DFT results

compound & space group & method & remark & total spin moment [μB per formula unit] \\
\hline
ErZrN2 & R-3m & r2SCAN meta-GGA & 4f moments left out & 0.00 \\
tetragonal Fe-Co-Pd compound FeCo$_2$Pd & P4/mmm & MS2 & - & 6.59 \\